Simulation summary

* intermetallic PtCuAl₄ (R3̄m): r2SCAN unit cell volume (hexagonal axes, Z = 3) 296.5 Å³, volume per atom 16.47 Å³
* wurtzite boron nitride: r2SCAN unit-cell volume (4 atoms) 23.65 Å³